Task: estimate the PBEsol+DMFT result for GeHfTi (Ima2).
Answer: electronic heat capacity coefficient γ 3.774 mJ/(mol K²)

Q: What does r2SCAN meta-GGA give for CoHfPt6 (P4/mmm)?
A: The energy above hull is 9 meV/atom, the cohesive energy is 6.28 eV/atom, the states at Fermi level is 0.74 per eV per atom, the unenhanced Sommerfeld coefficient is 14.00 mJ/(mol K²), the density is 19.04 g/cm³ and the formation energy with spin-orbit coupling is -0.611 eV/atom.

Task: estimate the r2SCAN meta-GGA result for GePd4Si3Y2 (P-4m2).
Answer: energy above hull 59 meV/atom, cohesive energy 5.14 eV/atom, states at Fermi level 0.44 per eV per atom, unenhanced Sommerfeld coefficient 10.4 mJ/(mol K²) and density 7.25 g/cm³

Q: What does DFT (PBEsol) give for CuSi2P3 (Imm2)?
A: The lowest optical phonon at the zone centre (negative if imaginary) is 87.37 cm⁻¹, the mean linear thermal expansion coefficient at 300 K is 4.251 10⁻⁶/K, the mean Grüneisen parameter at 300 K is 0.692, the heat capacity at constant pressure at 300 K is 123.90 J/(mol K) and the entropy at 298.15 K is 132.00 J/(mol K).

Q: What does r2SCAN meta-GGA give for BiLaO3 (R-3)?
A: The isochoric heat capacity (50 K) is 30.0 J/(mol K), the isochoric heat capacity (100 K) is 60.5 J/(mol K), the isochoric heat capacity (200 K) is 94.5 J/(mol K), the isochoric heat capacity (298 K) is 108.0 J/(mol K), the isochoric heat capacity (600 K) is 120.0 J/(mol K) and the isochoric heat capacity (1000 K) is 123.0 J/(mol K).

Task: estimate the PBEsol+DMFT result for C4V3 (Immm).
Answer: electronic heat capacity coefficient γ 11.991 mJ/(mol K²)

Task: estimate the r2SCAN meta-GGA result for InMg2Zn (I4/mmm).
Answer: energy above hull 69 meV/atom, cohesive energy 1.90 eV/atom, states at Fermi level 0.35 per eV per atom, unenhanced Sommerfeld coefficient 3.28 mJ/(mol K²) and density 4.74 g/cm³

Q: What does r2SCAN+U give for B4Mn3O12Pb (R32)?
A: The energy above hull is 64 meV/atom, the states at Fermi level is 0.16 per eV per atom, the unenhanced Sommerfeld coefficient is 7.4 mJ/(mol K²), the density is 4.97 g/cm³ and the formation energy with spin-orbit coupling is -2.206 eV/atom.

Task: estimate the r2SCAN meta-GGA result for CuRhScY (F-43m).
Answer: energy above hull 89 meV/atom, cohesive energy 4.94 eV/atom, states at Fermi level 0.61 per eV per atom, unenhanced Sommerfeld coefficient 5.80 mJ/(mol K²) and density 6.70 g/cm³

Q: What does PBEsol+DMFT give for AgAl6In5Ti4 (Fmmm)?
A: The electronic heat capacity coefficient γ is 21.20 mJ/(mol K²).

Task: estimate the r2SCAN meta-GGA result for Co4Hf5Pd (P4/mmm).
Answer: energy above hull 22 meV/atom, cohesive energy 5.93 eV/atom, states at Fermi level 0.56 per eV per atom, unenhanced Sommerfeld coefficient 13.1 mJ/(mol K²), density 12.52 g/cm³ and formation energy with spin-orbit coupling -0.453 eV/atom

Task: estimate the r2SCAN, harmonic, at constant volume result for AlLuO3 (Pnma).
Answer: harmonic heat capacity at 298 K by r2SCAN 90.0 J/(mol K)

Task: estimate the r2SCAN meta-GGA result for Ca3In4Mg7 (C2/m).
Answer: energy above hull 10 meV/atom, cohesive energy 2.28 eV/atom, states at Fermi level 0.42 per eV per atom, unenhanced Sommerfeld coefficient 13.7 mJ/(mol K²) and density 3.42 g/cm³

Q: What does PBEsol+DMFT give for Rh4Ta (I4/mmm)?
A: The electronic heat capacity coefficient γ is 15.780 mJ/(mol K²).

Task: estimate the r2SCAN meta-GGA result for Co58Nb16Si16B10 glass (at.%) (remark: a learned potential made the glass).
Answer: vibrational entropy at 300 K 3.12 k_B per atom and zero-point energy 45.9 meV/atom

Q: What does r2SCAN meta-GGA give for Ba5Sr4Ca3 (P-1)?
A: The energy above hull is 20 meV/atom, the cohesive energy is 1.96 eV/atom, the states at Fermi level is 0.66 per eV per atom, the unenhanced Sommerfeld coefficient is 18.7 mJ/(mol K²) and the density is 2.79 g/cm³.